Calculated properties

SevenNet-l3i5 (machine-learned potential) gives SrSnHf2O6 (P4/mmm) a cell volume of 142.1 Å³ and a number of formula units Z of 1.
r2SCAN predicts that Ba3CrN3 (P63/m) has a unit cell volume of 328.7 Å³ and a number of formula units Z of 2.
r2SCAN gives cubic Ta-Zn compound Ta3Zn (Fm-3m) a volume of the conventional unit cell of 273.4 Å³, a number of formula units Z of 4 and a volume per atom of 17.09 Å³.
PET-MAD-S 1.6+D3(BJ) (machine-learned potential) gives LiTiPdAl (F-43m) a unit cell volume (Z = 4) of 226.2 Å³ and a volume per atom of 14.14 Å³.
PBE gives orthorhombic SrCu2SiSe4 (Ama2) a unit cell volume of 763.8 Å³ and a number of atoms in the cell of 32.
r2SCAN+rVV10 predicts that triclinic C11H17N5O (P-1) has a unit-cell volume of 552.2 Å³, a number of formula units Z of 2 and a volume per atom of 8.120 Å³.
r2SCAN gives rhombohedral KBrO3 (R3m) a unit cell volume (hexagonal axes) of 253.8 Å³ and a number of formula units Z of 3.
PBE predicts that monoclinic NaGeTaO5 (C2/c) has a volume of the conventional unit cell of 428.8 Å³ and a number of atoms in the cell of 32.